Calculated properties

## monoclinic Ca2LaNi4Al2 [C2/m]
r2SCAN results
field gradient Vzz (Ca): -2.09 ×10²¹ V/m²
field gradient's asymmetry (Ca): 0.66
quadrupole coupling size (Ca): 2.06 MHz
highest NQR line (Ca): 0.422 MHz
field gradient Vzz (La): -14.3 ×10²¹ V/m²
field gradient's asymmetry (La): 0.27

## rhombohedral RbMn(NO2)3 [R3]
r2SCAN+U results
field gradient Vzz (Rb): -0.42 ×10²¹ V/m²
field gradient's asymmetry (Rb): 0.00
quadrupole coupling size (Rb): 1.37 MHz
highest NQR line (Rb): 0.685 MHz
field gradient Vzz (Mn): -1.95 ×10²¹ V/m²
field gradient's asymmetry (Mn): 0.00

## orthorhombic La2Mg3Ag9 [C222]
r2SCAN results
field gradient Vzz (La): -2.37 ×10²¹ V/m²
field gradient's asymmetry (La): 0.07
quadrupole coupling size (La): 11.8 MHz
highest NQR line (La): 2.53 MHz

## monoclinic Cs2Pb2SeS2 [C2/m]
r2SCAN+rVV10 results
field gradient Vzz (Se): 34.3 ×10²¹ V/m²
field gradient's asymmetry (Se): 0.26
field gradient Vzz (S): -6.87 ×10²¹ V/m²
field gradient's asymmetry (S): 0.86
quadrupole coupling size (S): 11.5 MHz
highest NQR line (S): 6.44 MHz